{"formula": "Pt2S5TaTe", "sg": "Cm", "xc": "r2SCAN+D3(BJ)", "formation energy [eV per atom]": -0.58}
{"formula": "BaZnS2O8", "sg": "P-3", "xc": "LDA", "remark": "doubtful: it includes the strain energy of another functional's geometry", "formation energy [eV per atom]": -2.17}
{"formula": "Sr2Ta2O7", "sg": "Cmcm", "xc": "r²SCAN", "formation energy [eV per atom]": -3.36}
{"formula": "PdRhScSn", "sg": "F-43m", "xc": "r²SCAN", "formation energy [eV per atom]": -0.87}
{"formula": "YScRuRh", "sg": "P4mm", "xc": "r²SCAN", "formation energy [eV per atom]": -0.70}
{"formula": "P2Se6Sn2", "sg": "P21/c", "xc": "RPBE", "remark": "it relaxed far from the starting structure", "formation energy [eV per atom]": -0.23}
{"formula": "Pd3Sb", "sg": "Pmmn", "xc": "r²SCAN", "formation energy [eV per atom]": -0.38}
{"formula": "AsBiK6", "sg": "P-6m2", "xc": "GGA-PBEsol", "formation energy [eV per atom]": -0.34}
{"formula": "Al2Te4Zn", "sg": "P4/nbm", "xc": "optPBE-vdW", "formation energy [eV per atom]": -0.22}
{"formula": "Al2Cu3Mo", "sg": "P4/mmm", "xc": "rSCAN", "remark": "doubtful: it includes the strain energy of another functional's geometry", "formation energy [eV per atom]": -0.06}
{"formula": "S7Sc37Si30", "sg": "Cmm2", "xc": "r²SCAN", "formation energy [eV per atom]": -1.06}
{"formula": "Au4Ga2Mg3", "sg": "C2/m", "xc": "r²SCAN", "formation energy [eV per atom]": -0.45}
{"formula": "Cr2Li4O16Ti3V3", "sg": "Cm", "xc": "r2SCAN+U", "formation energy [eV per atom]": -2.71}
{"formula": "Bi2CuLa", "sg": "P4/nmm", "xc": "r2SCAN+rVV10", "formation energy [eV per atom]": -0.65}
{"formula": "Mn3Se5Tl", "sg": "C2/m", "xc": "r²SCAN", "formation energy [eV per atom]": -0.73}
{"formula": "Cs2MnS2", "sg": "Ibam", "xc": "r²SCAN", "formation energy [eV per atom]": -1.34}
{"formula": "BiIn2", "sg": "I4/mmm", "xc": "r2SCAN+rVV10", "formation energy [eV per atom]": 0.06}
{"formula": "Ni4Sb3SnSr2", "sg": "P-4m2", "xc": "r²SCAN", "formation energy [eV per atom]": -0.55}
{"formula": "IrLaPSi", "sg": "P4/nmm", "xc": "LAK", "formation energy [eV per atom]": -1.30}
{"formula": "Ag3Cr2O8", "sg": "Cmce", "xc": "r²SCAN", "formation energy [eV per atom]": -1.19}
{"formula": "PrCoGe", "sg": "P4/nmm", "xc": "BEEF-vdW", "remark": "doubtful: it includes the strain energy of another functional's geometry", "formation energy [eV per atom]": -0.57}
{"formula": "Mg2P2Sr", "sg": "I4/mmm", "xc": "SCAN", "formation energy [eV per atom]": -1.01}
{"formula": "BaCaSn2O6", "sg": "Pmn21", "xc": "r²SCAN", "formation energy [eV per atom]": -2.44}
{"formula": "C3H8N4O2", "sg": "P21/c", "xc": "r2SCAN+rVV10", "formation energy [eV per atom]": -0.22}
{"formula": "PbRb2Te2", "sg": "Ibam", "xc": "LAK", "remark": "doubtful: it includes the strain energy of another functional's geometry", "formation energy [eV per atom]": -0.90}
{"formula": "Sc6Pt5Al", "sg": "P2/m", "xc": "r²SCAN", "formation energy [eV per atom]": -1.18}
{"formula": "Co3La4Ni", "sg": "Pmm2", "xc": "r²SCAN", "formation energy [eV per atom]": -0.02}
{"formula": "Ga6Se", "sg": "P-3m1", "xc": "r²SCAN", "formation energy [eV per atom]": -0.07}
{"formula": "CoNb3Zr", "sg": "R3m", "xc": "LDA", "remark": "doubtful: it includes the strain energy of another functional's geometry", "formation energy [eV per atom]": 0.07}
{"formula": "O4Pb2Sn", "sg": "P1", "xc": "r2SCAN+rVV10", "formation energy [eV per atom]": -1.41}
{"formula": "LaYO3", "sg": "P21/m", "xc": "GGA-PBEsol", "formation energy [eV per atom]": -3.58}
{"formula": "AsBO4", "sg": "F-43m", "xc": "GGA-PBEsol", "formation energy [eV per atom]": -1.54}